DFT results

Compound, Method, Remark, Result
"indium monoselenide (0001) (P6_3/mmc)/strontium metasilicate (100) (C2/c) stack, lattice match 3", r2SCAN+rVV10, -, work of separation 0.285 J/m²; minimum distance across the interface d_min 2.98 Å; interfacial dipole 0.333 eV
Ti5Si4(001) (P4_12_12)/titanium nitride (100) (Fm-3m) stack, r2SCAN+rVV10, -, work of separation 2.46 J/m²; minimum distance across the interface d_min 1.90 Å; Φ(Ti5Si4) − Φ(TiN) 0.74 eV
strontium zirconate (010) (Pnma)/lead zirconate (001) (Pbam) stack, r2SCAN+rVV10, -, work of separation 2.76 J/m²; minimum distance across the interface d_min 2.06 Å; interfacial dipole -1.29 eV
indium(101) deposited on titanium nitride (001) (rock salt structure), r2SCAN+rVV10, -, work of separation 1.04 J/m²; work of adhesion (limited to the metal's work of cohesion) 1.03 J/m²; contact angle (CA) 0 °; interface distance d_int 2.95 Å
Fm-3m TaC(100) on P63/mmc Hf(0001), r2SCAN+rVV10, -, work of separation 3.68 J/m²; minimum distance across the interface d_min 2.25 Å; Φ(TaC) − Φ(Hf) -0.971 eV
"potassium arsenide (0001) (P6_3/mmc)/copper gallium diselenide (103) (I-42d) stack, lattice match 2", r2SCAN+rVV10, -, work of separation 0.952 J/m²; minimum distance across the interface d_min 2.21 Å; interfacial dipole -2.64 eV
cobalt(100) (Fm-3m)/lutetium monosulfide (100) (Fm-3m) stack, r2SCAN+rVV10, -, work of separation 2.20 J/m²; minimum distance across the interface d_min 2.47 Å; Φ(Co) − Φ(LuS) 2.20 eV
F-43m AlAs(110) on P63mc InN(11-20), r2SCAN+rVV10, -, work of separation 1.49 J/m²; minimum distance across the interface d_min 1.85 Å; interfacial dipole 0.62 eV
Y5Si3(0001) (P6_3/mcm)/indium(101) (I4/mmm) stack, r2SCAN+rVV10, -, work of separation 2.24 J/m²; minimum distance across the interface d_min 2.76 Å; Φ(Y5Si3) − Φ(In) -1.70 eV
P63/mmc MoSe2(0001) on I41/amd ZrSiO4(100), r2SCAN+rVV10, -, work of separation 0.40 J/m²; minimum distance across the interface d_min 2.97 Å; interfacial dipole -0.23 eV
SrNb4O6(001) (P4/mmm)/iridium oxide (110) (P4_2/mnm) stack, r2SCAN+rVV10, -, work of separation 2.64 J/m²; minimum distance across the interface d_min 2.36 Å; Φ(SrNb4O6) − Φ(IrO2) -3.72 eV
"PrCd(110) (Pm-3m)/sodium chloride (110) (Fm-3m) stack, lattice match 3", r2SCAN+rVV10, this method failed a lab check: work of separation, work of separation 0.860 J/m²
lithium iodide (100) (Fm-3m)/aluminum antimonide (110) (F-43m) stack, r2SCAN+rVV10, -, work of separation 0.321 J/m²; minimum distance across the interface d_min 2.73 Å; interfacial dipole -1.51 eV
I4/mcm Ta2B(101) on R-3m Bi2Se3(0001), r2SCAN+rVV10, this method failed a lab check: work of separation, work of separation 2.36 J/m²
ZrMo2(110) (Fd-3m)/germanium telluride (110) (Fm-3m) stack, r2SCAN+rVV10, this method failed a lab check: work of separation, work of separation 3.12 J/m²
"SmRh(100) (Pm-3m)/indium monosulfide (010) (Pnnm) stack, lattice match 2", r2SCAN+rVV10, this method failed a lab check: work of separation, work of separation 2.75 J/m²